DFT results

rutile-type tellurium(IV) oxide
functional: PBEsol
unit cell volume (Z = 2): 86.32 Å³

DyVO3 (space group Pnma)
functional: r2SCAN+U
unit cell volume: 224.8 Å³
number of atoms in the cell: 20

PdGaF6 (space group P-1)
functional: r²SCAN
unit cell volume: 96.65 Å³
number of formula units Z: 1
volume per atom: 12.08 Å³

LaPtZn (space group P63/mmc)
functional: HSE12
unit cell volume: 134.9 Å³
number of formula units Z: 2
volume per atom: 22.49 Å³

Cu2ZnGa2S5 (space group Cm)
functional: MACE-MPA-0+D3(BJ) (machine-learned potential)
unit cell volume: 374.6 Å³
number of atoms in the cell: 20

Sc3Zn2In (space group P4/mmm)
functional: SevenNet-0 (machine-learned potential)
unit cell volume (Z = 1): 121.1 Å³

Cs2Li7Pt14 (space group P-6)
functional: r²SCAN
unit cell volume: 458.2 Å³
number of atoms in the cell: 23

Hf2TiSiO8 (space group P2/m)
functional: r²SCAN
unit cell volume: 129.1 Å³
number of formula units Z: 1